Simulation summary

When Y3AgC [Pnma] is calculated with DFT-r2SCAN, the volume magnetization μ_0M is 0.10 T and the electron spin polarisation at ε_F is 16 %.
We ran r2SCAN+rVV10 on Cu2MnSnTe2Se2 [C2] and found that its total magnetic moment per atom is 0.00 μB per atom.
We ran r2SCAN+U+rVV10 on the (021) surface of FeWCl6 [Pmma] (remark: perhaps lowered by a distortion) and found that its surface energy σ is 0.13 J/m2.
When Ba2NF [R-3m] is calculated with DFT-r2SCAN, the Frohlich constant for electrons is 2.80, the E_b (electron polaron) is 122 meV, the electron polaron mass is 1.1 m_0, the Fröhlich electron-phonon coupling parameter for holes is 8.00 and the mean longitudinal optical phonon energy is 42 meV.